With r2SCAN+rVV10, we obtain for the Am-Bi compound Am₂Bi [I4/mmm] a unit cell volume (12 atoms) of 386.0 Å³.

With DFT-HSE06, we obtain for RbBaCuSnSe4 [I-4] a unit cell volume (Z = 2) of 487.4 Å³.

With PET-OMat-S (machine-learned potential), we obtain for the Ti-Ga compound Ti₂Ga [P6̄2m] a unit cell volume of 100.2 Å³ and a number of atoms in the cell of 6.

Calculations on the Co-Cu-Al compound CoCuAl₂ [P4/mmm] with DFT-PBE yield a unit cell volume (Z = 1) of 49.99 Å³.

Calculations on the Ti-Nb-Co compound Ti₄NbCo₅ [P4/mmm] with DFT-r2SCAN (remark: doubtful) yield a unit cell volume (10 atoms) of 136.1 Å³.

Calculations on At₂Sn [P6₃mc] with r2SCAN+rVV10 yield a unit cell volume of 258.2 Å³, a number of atoms in the cell of 6 and a volume per atom of 43.03 Å³.

Calculations on Br₂S₂V [C2/m] with r2SCAN+rVV10 yield a unit cell volume (Z = 4) of 472.8 Å³.

With DFT-r2SCAN, we obtain for rutile-type ruthenium dioxide a unit cell volume (6 atoms) of 62.88 Å³ and a volume per atom of 10.48 Å³.

With DFT-r2SCAN, we obtain for Br₂ClLi₃ [P3̄m1] a unit cell volume (Z = 1) of 115.7 Å³.

With PET-MAD-S 1.6 (machine-learned potential), we obtain for lanthanum platinum silicide (LaPt₂Si₂) [P4/nmm] a unit cell volume of 182.8 Å³ and a number of atoms in the cell of 10.

Calculations on zinc selenide (ZnSe) with DFT-PBE yield a unit cell volume (8 atoms) of 188.5 Å³.

With OFR2, we obtain for the Ni-Au-Sn compound NiAuSn₂ [P3̄m1] a unit cell volume of 76.95 Å³ and a number of formula units Z of 1.

Calculations on barium lutetium tungsten oxide (Ba₂LuWO₆) [Fm3̄m] with DFT-PBEsol yield a unit cell volume of 567.2 Å³ and a number of formula units Z of 4.

Calculations on α-beryllium bromide with PET-OMAD-S+D3(BJ) (machine-learned potential) yield a unit cell volume (Z = 4) of 292.5 Å³.

Calculations on Bi₂Cl₈Hg₃S₂ [C2/m] with DFT-HSE06 yield a unit cell volume (Z = 2) of 837.6 Å³ and a volume per atom of 27.92 Å³.

Calculations on the Nb-Ru-Al compound NbRu₄Al₃ [P4/mmm] with LAK yield a unit cell volume (8 atoms) of 114.4 Å³.

With DFT-PBEsol, we obtain for AlAs₂Ga₃P₂ [Pmm2] a unit cell volume of 171.3 Å³, a number of formula units Z of 1 and a volume per atom of 21.41 Å³.

With PET-OMat-S (machine-learned potential), we obtain for CuAu-I ordered InGaAs2 [P-4m2] a unit cell volume of 106.8 Å³ and a number of formula units Z of 1.

Calculations on yttrium bismuth oxide (Y₂BiO₂) [I4/mmm] with SevenNet-l3i5 (machine-learned potential) yield a unit cell volume of 207.3 Å³ and a number of formula units Z of 2.

With DFT-PBEsol, we obtain for AsBa₂Sb [Cm] a unit cell volume of 281.3 Å³, a number of formula units Z of 2 and a volume per atom of 35.16 Å³.

Calculations on Ge₂HfO₈Pb [Cmm2] with DFT-r2SCAN yield a unit cell volume of 268.9 Å³ and a number of formula units Z of 2.

Calculations on BiSc(BO3)2 [R-3] with r2SCANh yield a unit cell volume (hexagonal axes) of 340.2 Å³ and a number of atoms in the cell of 30.

With DFT-PBE, we obtain for alpha-cobalt [P6₃/mmc] a unit cell volume of 21.71 Å³, a number of atoms in the cell of 2 and a volume per atom of 10.85 Å³.

With PET-MAD-S 1.6 (machine-learned potential), we obtain for tantalum niobium carbide (TaNb₂C₃) [Cm] a unit cell volume of 139.7 Å³, a number of formula units Z of 2 and a volume per atom of 11.64 Å³.

Calculations on magnesium nickel oxide (MgNiO₂) [P4/mmm] with DFT-HSE06 yield a unit cell volume of 36.86 Å³ and a number of formula units Z of 1.

Calculations on Mg2NH [Fd-3m] with DFT-r2SCAN yield a unit cell volume (64 atoms) of 707.2 Å³.

Calculations on AgAuBr₂Cl₂ [P1̄] with HSE06+D3(BJ) yield a unit cell volume (Z = 2) of 306.7 Å³.

With DFT-r2SCAN, we obtain for indium gallium germanide (In₃Ga₄Ge₂) [P6̄2m] a unit cell volume of 192.0 Å³ and a number of formula units Z of 1.

With r2SCAN+D3(BJ), we obtain for sodium cadmium titanium oxide (Na₂CdTiO₄) [I4̄] a unit cell volume of 235.9 Å³, a number of atoms in the cell of 16 and a volume per atom of 14.74 Å³.

With r2SCAN+rVV10, we obtain for C₂KLi₂NaO₆ [P3̄] a unit cell volume of 145.7 Å³ and a number of formula units Z of 1.

With rigid-ion Morse (force field), we obtain for magnesium zirconium tin oxide (Mg₂ZrSnO₆) [Fm3̄m] a unit cell volume (40 atoms) of 534.0 Å³.

With DFT-r2SCAN, we obtain for monoclinic strontium aluminate a unit cell volume of 383.3 Å³ and a number of formula units Z of 4.